* Sc4SiTeSe2 in #10: DFT-r2SCAN shear modulus 49.7 GPa, E 123 GPa, Poisson ratio 0.24, mass density 4.70 g/cm^3, K 78.0 GPa, elastic anisotropy index Aᵁ 0.46
* MnFeCo in #107: DFT-r2SCAN shear modulus 100 GPa, E 243 GPa
* CoC4O4·4H2O in #15: r2SCAN+U+rVV10 shear modulus 10.8 GPa, E 29.1 GPa, Poisson ratio 0.35, mass density 2.12 g/cm^3, K 23.7 GPa, elastic anisotropy index Aᵁ 13
* Sc4Pd3Zn2 in C2/m: DFT-r2SCAN shear modulus 32.3 GPa, E 86.9 GPa, Poisson ratio 0.34, mass density 6.51 g/cm^3, K 89.2 GPa, elastic anisotropy index Aᵁ 0.55
* CoIn24As7Te24 in #1: r2SCAN+rVV10 shear modulus 15 GPa, E 40 GPa
* LaFe3Al9 in #12: DFT-r2SCAN shear modulus 78.3 GPa, E 188 GPa, Poisson ratio 0.20, mass density 4.49 g/cm^3, K 104 GPa, elastic anisotropy index Aᵁ 0.17
* Ga4Sb2O9 in #55: DFT-r2SCAN shear modulus 59.2 GPa, E 150 GPa, Poisson ratio 0.27, mass density 5.77 g/cm^3, K 106 GPa, elastic anisotropy index Aᵁ 0.43
* BaRu2O6 in #162: DFT-r2SCAN shear modulus 38 GPa, E 100 GPa